With HSE, we obtain for C on O's site next to In on Ga's site in beta-Ga2O3 (C2/m) (remark: the host may rearrange around C_O–In_Ga(+2)) a net spin moment (charge +2) of 0 μB.

With HSE, we obtain for substitutional magnesium on the zinc site adjacent to a zinc vacancy defect in B4 ZnO a net spin moment (charge +1) of 3 μB, a net spin moment (charge 0) of 2 μB, a net spin moment (charge -1) of 1 μB and a net spin moment (charge -2) of 0 μB.

Calculations on substitutional carbon on the oxygen site adjacent to substitutional carbon on the oxygen site in alpha-Al2O3 (R-3c) with HSE (remark: C_O–C_O(+8) may not be converged; the host may rearrange around C_O–C_O(+8); a level of C_O–C_O may be missing) yield a net spin moment (charge +8) of 0 μB.

Calculations on interstitial Li in alpha-quartz SiO2 (P3221) with HSE (remark: the host may rearrange around Li_i(-1)) yield a net spin moment (charge -1) of 0 μB.